Computed values

Within r²SCAN, hexagonal Ti$_{2}$Mn$_{3}$Ga (P6$_{3}$/mmc, no. 194) is found to have an electronic DOS at the Fermi energy of 0.81 per eV per atom.